Computed values

Al2Te3 in Cc was studied in AFQMC on the volume (with the RPA's size correction and r2SCAN's curve), where its B_AFQMC equals 29 GPa and its volume from auxiliary-field quantum Monte Carlo equals 31.80 Å^3/atom. WFe2Ir in P4/mmm was studied in r²SCAN, where its 5d-projected electron count per W site in the occupied bands equals 5.1, its W 5d-band center vs. EF (occupied states) equals -3.32 eV, its 3d-projected electron count per Fe site in the occupied bands equals 6.7, its Fe 3d-band center vs. EF (occupied states) equals -2.88 eV, its 5d-projected electron count per Ir site in the occupied bands equals 7.9 and its Ir 5d-band center vs. EF (occupied states) equals -3.99 eV. ordered Be3Cd0.5Hg0.5Se4 in F-43m (constrained to the Be6CdHgS8 lattice) was studied in TPSSh, where its calculated VBM–CBM gap equals 2.84 eV. Within r²SCAN, LaCu2In in Pmma is found to have an EFG Vzz (La) of -1.90 ×10²¹ V/m², an EFG asymmetry parameter η at the La site of 0.61, a modulus of the lanthanum nuclear quadrupole coupling e²Qq/h of 9.44 MHz, a position of the highest-frequency peak in the lanthanum NQR spectrum of 1.94 MHz, an EFG Vzz (In) of -5.01 ×10²¹ V/m² and an EFG asymmetry parameter η at the In site of 0.30. Within r2SCAN+rVV10, amorphous silicon-nitrogen (65 at.% Si and 35 at.% N, ρ = 2.270 g/cm³) (remark: a learned potential made the glass) is found to have a minimum thermal conductivity at 300 K (Cahill-Pohl model) of 1.2 W/mK, a high-temperature k_min from the Cahill model of 1.5 W/mK, a longitudinal wave velocity of 7.94 km s⁻¹ and a transverse speed of sound of 4.93 km s⁻¹. Within r2SCAN+U and HSE06, MnV5O12 in C2 is found to have an ε∞ of 6.73, a lattice contribution to the static dielectric constant of 4.86, a refraction index of 2.59, a birefringence δ of 0.465, an optical reflectivity at photon energies below Eg of 0.197 and an optical polarizability of 38.6 Å³ per formula unit. A vanadium substitutional on As in Ga2Al2As2O9 in Pbam (growth conditions giving the lowest defect formation energy) was studied in r2SCAN with HSE06 band edges, where its ΔEf(q = 0) with the Fermi energy at the VBM equals 2.05 eV, its ΔEf(q = -1) with the Fermi energy at the VBM equals 5.75 eV and its ΔEf(q = -3) with the Fermi energy at the VBM equals 14.57 eV. Within r²SCAN, BeAl2Se4 in I-4 is found to have a me* of 0.40 m_e. Within r²SCAN, Cd6S2SeTe3 in P3m1 ((10-10) in-plane biaxial strain of -1.6%) is found to have a volume of 30.3 Å^3/atom. NaLiCa2AsP in Pmm2 (1 + 1 superlattice) was studied in PET-OMat-S (machine-learned potential), where its bulk elastic modulus equals 35 GPa. Within r²SCAN, Si (110) covered by ScNi2 is found to have a specific interfacial energy of -0.21 J/m2. Within vdW-DF-cx, CsCl3 in R-3m (remark: doubtful: it relaxed to a cell whose proportions differ from the given one's by over 8%) is found to have a volume of 46.4 Å^3/atom. orthorhombic NaAlF4 (010)/cubic BaSnO3 (110) was studied in r2SCAN+rVV10, where its W_sep equals 0.501 J/m2, its shortest interfacial contact distance equals 2.23 Å and its potential step due to the interface dipole equals -1.75 eV. Within r²SCAN, antiperovskite Gd3AlC is found to have a 2p-projected electron count per C site in the occupied bands of 3.2 and a C 2p-band center vs. EF (occupied states) of -1.72 eV. Y6Pt2C in P21/c was studied in r²SCAN, where its electronic DOS at the Fermi energy equals 0.92 per eV per atom. LuMo6S8 in R-3 was studied in r²SCAN, where its volume equals 18.0 Å^3/atom. Within r2SCAN+rVV10 shifted to the HSE06 gap, C12H12Br2MnN4O2 in C2/c is found to have a long-wavelength refractive index of 1.84, an ε∞ of 3.38, an optical constant n at 589 nm of 1.91, a long-wavelength Δn of 0.207, a birefringence (λ = 589 nm) of 0.254 and a direct absorption onset at α = 1 μm⁻¹ of 2.75 eV. BaSr2O3 in P-3m1 was studied in r²SCAN, where its max. polar LO freq. equals 449 cm⁻¹. Pmmn TaNi3(010) on F-43m ZrCoBi(110) was studied in r2SCAN+rVV10 (remark: this method failed a lab check: work of separation), where its W_sep equals 3.60 J/m2. CuHg2BS4 in I-4 was studied in r2SCAN+SOC (remark: The undoped crystal's own electrons and holes change the coefficient by 10 μV/K or more up to 10¹⁹ per cm³ at 600 K and up to 10²⁰ at 900 K, and the second set's often at heavier doping and lower temperature too. Those values, of which some even have their sign reversed, hang on the gap, and on giving electrons and holes the same relaxation time. r2SCAN usually makes a gap too narrow. HSE06 gives these bands a gap of 1.27 eV), where its intrinsic a-axis conductivity per unit relaxation time (σa/τ) at T = 300 K equals 0.00037 ×10¹⁸ per Ω m s, its intrinsic a-axis conductivity per unit relaxation time (σa/τ) at T = 600 K equals 0.084 ×10¹⁸ per Ω m s, its intrinsic a-axis conductivity per unit relaxation time (σa/τ) at T = 900 K equals 0.68 ×10¹⁸ per Ω m s, its intrinsic c-axis conductivity normalised by the relaxation time τ at 300 K equals 0.00024 ×10¹⁸ per Ω m s, its intrinsic c-axis conductivity normalised by the relaxation time τ at 600 K equals 0.053 ×10¹⁸ per Ω m s and its intrinsic c-axis conductivity normalised by the relaxation time τ at 900 K equals 0.39 ×10¹⁸ per Ω m s. Within WC, PbHgS2 in P3m1 is found to have a calculated direct band gap of 0.768 eV. A vacancy on the Sb sublattice in Sb2Te2S in R-3m was studied in r2SCAN+rVV10 with HSE06 band edges, where its (-/0) defect level above the top of the valence band equals 0.00 eV, its (-/0) defect level below the bottom of the conduction band equals 0.46 eV, its (2-/-) defect level above the top of the valence band equals 0.00 eV, its (2-/-) defect level below the bottom of the conduction band equals 0.45 eV, its (3-/2-) defect level above the top of the valence band equals 0.01 eV and its (3-/2-) defect level below the bottom of the conduction band equals 0.45 eV. HfNAt in Pmmn was studied in r2SCAN+rVV10, where its enthalpy of formation equals -1.54 eV per atom. AlB2-type scandium diboride in P6/mmm was studied in HSE06, where its electronic density of states near the Fermi level (within about 0.4 eV) equals 0.223 states/eV per atom. Within r2SCAN+U, a neutral vacancy on the Nb sublattice in Fe-langasite Sr3Fe3NbSi2O14 (at the Nb-rich extreme) is found to have a ΔM_tot of 1 μ_B. Interstitial H in In2Ti2O7 in C2/m was studied in HSE06, where its (0/+) defect level above the top of the valence band equals 4.26 eV, its (0/+) defect level below the bottom of the conduction band equals 0.61 eV, its (-/0) defect level above the top of the valence band equals 4.58 eV and its (-/0) defect level below the bottom of the conduction band equals 0.28 eV. an In0.375Al0.1875Ga0.4375As/Al0.4375Ga0.5625As0.4375Sb0.5625 heterostructure, coherently strained to (001)-oriented InP was studied in HSE06+SOC, where its conduction band offset (Al0.4375Ga0.5625As0.4375Sb0.5625 relative to In0.375Al0.1875Ga0.4375As) equals 0.668 eV, its valence band offset (In0.375Al0.1875Ga0.4375As relative to Al0.4375Ga0.5625As0.4375Sb0.5625) equals -0.311 eV, its calculated Eg(In0.375Al0.1875Ga0.4375As) equals 0.926 eV and its calculated Eg(Al0.4375Ga0.5625As0.4375Sb0.5625) equals 1.284 eV. Within r2SCAN with HSE06 band edges, a vacancy on the B sublattice in Ba4B2ON4 in Cmce (growth conditions giving the lowest defect formation energy) is found to have a defect formation energy with EF halfway between the VBM and CBM of 0.66 eV. Within r2SCAN with HSE06 band edges, H on O's site in cubic Sc2O3 in Ia-3 is found to have a free-to-bound emission linewidth at 300 K (hole capture in charge state 0) of 0.56 eV. Within WC, the (001) surface plane of YCoAl2 in Cmcm (film thickness 10.5 Å) is found to have an electronic density of states near the Fermi level (within about 0.2 eV) of 0.639 states/eV per atom. MoFeNi14 in P4/mmm was studied in r²SCAN, where its dNN(Ni–Ni) equals 2.46 Å, its Fe–Ni nearest-neighbor distance equals 2.49 Å and its Mo–Ni nearest-neighbor distance equals 2.49 Å. WNiPt2 in Pmmm was studied in r²SCAN, where its electronic density of states N(EF) with SO coupling equals 0.67 per eV per atom and its cohesive energy per atom with spin-orbit coupling (SOC) equals 5.82 eV per atom.